Crystal & Functional & Result & observed \\
\hline
P3221 SiO2(10-10) on F-43m ZnS(110) & r²SCAN+rVV10 with HSE06 band edges & valence-band edge of SiO$_{2}$ above that of ZnS -2.27 eV & the interface of SiO2 with ZnS: valence band offset = 2.8 eV (ZnS's edge is the higher, (111) face) \\
Pm-3m CsBr(110) on F-43m InP(110) & r²SCAN+rVV10 with HSE06 band edges & valence-band edge of CsBr above that of InP -2.15 eV; conduction-band edge of CsBr above that of InP 2.03 eV & - \\